DFT results

- Sn2Ge11Si (space group R3m): PBEsol computed energy band gap 0.00 eV
- MnTi2(PO4)3 (space group R-3c): r²SCAN+U 2p orbital population per O atom (occupied states) 5.0, occupied O 2p band centre relative to the VBM -5.68 eV
- Mg9Si5 (space group #167): r2SCAN interband ε2 at 3 eV 28, interband ε2 at 5 eV 4.8
- AlB3Ba3O9 (space group #148), v_Ba: r²SCAN with HSE06 band edges E_ZPL (electron capture, initial charge -1) 4.44 eV, reorganization energy for electron capture by the q = -1 defect 1.19 eV, average phonon energy for electron capture in charge state -1 90 meV, Huang–Rhys factor (lower bound) for electron capture in the -1 charge state 13.2, classical nonradiative multiphonon (NMP) barrier for electron capture in charge state -1 2.23 eV, Eem (radiative e⁻ capture, initial charge -1) 3.25 eV
- L12-ordered IrMn3: MS2 spin moment per Mn atom 3.00 μB; vs experiment: ordered moment 2.6 μB (L12 (AuCu3 type), for Mn)
- Cs2F3K (space group #71): r2SCAN b-axis hole effective mass 0.82 mₑ, a-axis hole effective mass 27 mₑ
- LiSrC3O3N3 (space group C2/c), at 600 K: r2SCAN κL ∥ a (within one 100 nm grain) 1.4 W/m·K, intragranular κ_lat along the b axis (grain size 100 nm) 1.3 W/m·K, κL ∥ c (within one 100 nm grain) 0.86 W/m·K
- CaLa2Ga3 (space group P4/mmm), -1.2% uniaxial strain along [001]: HSE06 frequency of the lowest Γ-point optical mode (negative values denote imaginary frequencies) 56.35 cm⁻¹
- La7NBr12 (space group R-3): r²SCAN+rVV10 ρλ along the worst axis 217 ×10⁻¹⁶ Ω m², current spin polarization -88 %
- wurtzite BeO (space group P63mc), -1% biaxial strain in the (10-10) plane: r2SCAN static dielectric constant κ 6.8; vs experiment: unstrained BeO (wurtzite, P63mc): static permittivity 6.5 (293 K, at 1 MHz)
- Al4Co5Fe (space group #123), at 10 GPa: PBEsol volumetric change -4.522 %
- As3Co4S5 (space group #146): r²SCAN + SOC spin contribution to the magnetization 0.07 T
- AlLaPd6 (space group #123): r2SCAN bulk modulus B0 139 GPa
- Ag3Al2InSe6 (space group #82): HSE06 a 6.052 angstrom, unit-cell edge length c 33.89 angstrom, theoretical density 5.170 g/cm³, average nearest-neighbor distance ⟨dNN⟩ 2.483 angstrom
- CoNi6Pd (space group P4/mmm): r2SCAN average QTAIM charge of Co 0.24 e, average QTAIM charge of Ni 0.03 e, average QTAIM charge of Pd -0.39 e
- cubic Rh(111) on top of hexagonal YSF(0001): r²SCAN+rVV10 with HSE06 band edges (remark: this method failed a lab check: a barrier's change between two metals on one substrate) Schottky barrier to the conduction band 1.57 eV, Schottky barrier to the valence band 1.97 eV
- monoclinic La2Si2O7(011)/single-layer WS2: r²SCAN+rVV10 (remark: this method missed its lab check) bulk static dielectric constant of the film material along the film normal 11.3, bulk electronic dielectric constant of the film material normal to the interface 3.26
- Ce4CmO10 (space group #139): r2SCAN E_above_hull 3 meV/atom, cohesive energy per atom 6.78 eV atom⁻¹, theoretical density 8.03 g/cm³, M_tot 0.00 μB per formula unit, ΔHf (incl. SOC) -3.591 eV atom⁻¹
- LaCoRu2B2 (space group Cmmm): r2SCAN stiffness coefficient c44 80.0 GPa, stiffness coefficient c55 104 GPa, stiffness coefficient c66 114 GPa
- Au3CuSr4 (space group #25): r2SCAN (remark: metallic, and in good metals electrons carry most of the heat) B/G 2.10, longitudinal wave velocity 2.99 km/s, transverse speed of sound 1.61 km/s, average elastic wave velocity vm 1.80 km/s, Debye temperature θD 174 K, lower limit of lattice thermal conductivity 0.36 W/m·K
- BiSc2Sn3 (space group #141), Sc_i (q = 0), 24-atom cell, from the pure elements: HSE06 (remark: doubtful: it includes the strain energy of another functional's geometry) ΔEf 1.83 eV
- Al5Y2Zn12 (space group #166): r2SCAN atomic volume 16.1 Å³ per atom
- C18H22I2N2O7 (space group #5): r²SCAN+rVV10 shifted to the HSE06 gap n(589 nm) at 22° from the a axis 1.73, n (E ∥ b, λ = 589 nm) 1.81, refractive index (589 nm, 23° from c) 1.85
- CrNi2Pd6 (space group #12): r²SCAN + SOC orbital magnetic moment of nickel with spins along the b axis 0.077 μB
- GeLaO6Sb (space group #149), v_O (q = 0): r2SCAN change in total supercell magnetisation on introducing a vacancy 0.00 μB
- ditellurium iodide (space group #62): r²SCAN+rVV10 shifted to the HSE06 gap computed absorption edge offset above Eg 0.30 eV, optical absorption edge at 10 μm⁻¹ (direct transitions only) 1.67 eV, optical absorption coefficient for vertical transitions at a wavelength of 589 nm 46 per μm, ideal solar conversion efficiency of a 0.5 micron thick PV cell without phonon-assisted absorption 22.4 %
- CoO5Te2 (space group #60): r²SCAN+U E_above_hull 25 meV/atom, theoretical density 5.57 g/cm³, ΔHf (incl. SOC) -1.198 eV atom⁻¹
- MgO20P4V4 (space group #2): r²SCAN+U saturation magnetic polarisation Js 0.072 T
- crystalline AlW/a-HfO2: r2SCAN (remark: a learned potential made the glass) Φm,vac (separated metal slab) 4.179 eV, work of adhesion Wad for rigid separation 2.627 J m⁻²
- In4GaAs3Sb2 (space group R3m), +1.5% biaxial strain in the (11-20) plane: SOGGA frequency of the lowest Γ-point optical mode (negative values denote imaginary frequencies) 26.50 cm⁻¹
- Ba2CaSrTe4 (space group #10): r²SCAN + SOC intrinsic Seebeck coefficient at 900 K -272 uV/K
- Ba3CoO9Sb2 (space group #164): r²SCAN+U Sb NQCC (absolute value) 66.0 MHz, max. NQR freq. (Sb) 19.8 MHz